Q: What does r2SCAN give for TmZnAsO (space group P4/nmm) (remark: 4f moments left out)?
A: The net magnetic moment is 0.00 μB per formula unit.

Task: estimate the r2SCAN result for La3RuTl (space group Pnma).
Answer: total magnetic moment 0.00 μB per formula unit

Task: estimate the r2SCAN+rVV10 result for L12-ordered CoPt$_3$.
Answer: total spin moment 3.00 μB per formula unit

Q: What does r2SCAN give for Mn$_2$NiGa$_2$B$_2$ (space group P2/m)?
A: The net moment is 0.00 μB/formula unit.

Task: estimate the HSE06 result for YIn(BO$_3$)$_2$ (space group R$\bar{3}$).
Answer: M$_{tot}$ per f.u. 0.00 μ_B

Task: estimate the r2SCAN result for Zn$_2$TcO$_4$ (space group Imm2).
Answer: total spin moment 0.00 μB per formula unit

Q: What does r2SCAN+rVV10 give for Pd3Se5Cl (space group P-1)?
A: The net magnetic moment is 0.00 μB per formula unit.

Q: What does r2SCAN+rVV10 give for Hg2In4P5Se (space group Cm)?
A: The net magnetic moment is 0.00 μB per formula unit.

Task: estimate the r2SCAN result for Co5NiGa6 (space group Cmmm) (remark: other calculations of this phase find no net moment).
Answer: total magnetic moment 3.09 μB/formula unit

Q: What does r2SCAN give for Y$_2$Si$_5$ (space group R$\bar{3}$m)?
A: The net moment per formula unit is 0.00 μB.

Task: estimate the r2SCAN+rVV10 result for CH3Cl (space group Cmc21).
Answer: total spin moment 0.00 μB per formula unit

Task: estimate the PBEsol result for B1 potassium fluoride.
Answer: magnetic moment per formula unit 0.00 μB

Q: What does r2SCAN give for SrMgCuF8 (space group Cm) (remark: another spin order may be lower)?
A: The magnetic moment is 1.00 μB/formula unit.

Task: estimate the r2SCAN+rVV10 result for BiSn2Se2I3 (space group C2/m).
Answer: magnetic moment 0.00 μB per formula unit

Q: What does PBE give for BaEuTe$_2$ (space group R$\bar{3}$m)?
A: The total spin moment per formula unit is 7.0 μB.

Q: What does r2SCAN+U give for lithium hexafluorovanadate(III) (space group C2/m) (remark: the magnetic order is undecided)?
A: The magnetic moment per formula unit is 2.0 μB.